Computed values

Q: What does PET-OMat-S (machine-learned potential) give for Al₂NiCo₂Ru [#156]?
A: The shear modulus (Hill average) is 81.72 GPa, the Young's modulus (Hill average) is 213.3 GPa, the elastic constant C11 is 335.3 GPa, the elastic constant C12 is 127.7 GPa, the elastic constant C13 is 87.43 GPa and the elastic constant C33 is 366.4 GPa.

Task: estimate the SevenNet-l3i5 (machine-learned potential) result for CdTlAsBr₆ [#149].
Answer: shear modulus (Hill average) 5.18 GPa, Young's modulus (Hill average) 13.64 GPa, elastic constant C11 26.77 GPa, elastic constant C12 13.60 GPa, elastic constant C13 8.08 GPa and elastic constant C33 11.71 GPa

Task: estimate the PET-OMat-S (machine-learned potential) result for FeRh4AuGa2 [P4/mmm] (remark: doubtful: it relaxed to a cell whose proportions differ from the given one's by over 8%).
Answer: shear modulus (Hill average) 53.05 GPa, Young's modulus (Hill average) 145.3 GPa, elastic constant C11 270.8 GPa, elastic constant C12 110.8 GPa, elastic constant C13 175.7 GPa and elastic constant C33 212.8 GPa

Q: What does PET-MAD-S 1.6 (machine-learned potential) give for GaIn₂SbAs₂ [#119]?
A: The shear modulus (Hill average) is 27.08 GPa, the Young's modulus (Hill average) is 69.38 GPa, the elastic constant C11 is 92.17 GPa, the elastic constant C12 is 24.28 GPa, the elastic constant C13 is 40.39 GPa and the elastic constant C33 is 80.25 GPa.

Task: estimate the PET-OMat-S (machine-learned potential) result for GdRuPd [Imma].
Answer: shear modulus (Hill average) 53.93 GPa, Young's modulus (Hill average) 143.9 GPa, highest zone-centre vibration of the computed cell 248.1 cm⁻¹, Poisson's ratio (Hill average) 0.334, longitudinal speed of sound in a polycrystal 4.458 km/s and transverse speed of sound in a polycrystal 2.226 km/s

Task: estimate the r2SCAN result for IrCoTa₂Zr₂Si₄ [#21] (remark: doubtful).
Answer: shear modulus (Hill average) 47.13 GPa, Young's modulus (Hill average) 129.8 GPa, highest zone-centre vibration of the computed cell 522.3 cm⁻¹, Poisson's ratio (Hill average) 0.377, longitudinal speed of sound in a polycrystal 5.062 km/s and transverse speed of sound in a polycrystal 2.251 km/s

Q: What does MACE-MPA-0 (machine-learned potential) give for AlCuNi [#74]?
A: The shear modulus (Hill average) is 62.05 GPa, the Young's modulus (Hill average) is 159.2 GPa, the Poisson's ratio (Hill average) is 0.283, the longitudinal speed of sound in a polycrystal is 5.642 km/s, the transverse speed of sound in a polycrystal is 3.103 km/s and the elastic Debye temperature is 440.0 K.

Task: estimate the PET-OMAD-S (machine-learned potential) result for Al₄Au₃Pt₃Ca₂ [#65].
Answer: shear modulus (Hill average) 53.18 GPa, Young's modulus (Hill average) 139.1 GPa, highest zone-centre vibration of the computed cell 388.4 cm⁻¹, Poisson's ratio (Hill average) 0.308, longitudinal speed of sound in a polycrystal 4.290 km/s and transverse speed of sound in a polycrystal 2.261 km/s

Task: estimate the PBEsol result for LaWO4 [Cmmm].
Answer: shear modulus (Hill average) 50.04 GPa, Young's modulus (Hill average) 136.9 GPa, Poisson's ratio (Hill average) 0.368, longitudinal speed of sound in a polycrystal 5.650 km/s, transverse speed of sound in a polycrystal 2.580 km/s and elastic Debye temperature 357.2 K

Q: What does PBEsol give for Hf₃Sc₂N₄ [#164]?
A: The shear modulus (Hill average) is 119.4 GPa, the Young's modulus (Hill average) is 301.3 GPa, the elastic constant C11 is 418.1 GPa, the elastic constant C12 is 93.95 GPa, the elastic constant C13 is 117.5 GPa and the elastic constant C33 is 401.3 GPa.

Q: What does PET-MAD-S 1.6 (machine-learned potential) give for MoTaNb₂ [#12]?
A: The shear modulus (Hill average) is 38.43 GPa, the Young's modulus (Hill average) is 105.1 GPa, the Poisson's ratio (Hill average) is 0.367, the longitudinal speed of sound in a polycrystal is 4.085 km/s, the transverse speed of sound in a polycrystal is 1.870 km/s and the elastic Debye temperature is 241.8 K.

Task: estimate the PET-OMat-S (machine-learned potential) result for PbInScCl₆ [#149].
Answer: shear modulus (Hill average) 4.54 GPa, Young's modulus (Hill average) 12.32 GPa, elastic constant C11 29.23 GPa, elastic constant C12 19.94 GPa, elastic constant C13 9.62 GPa and elastic constant C33 12.27 GPa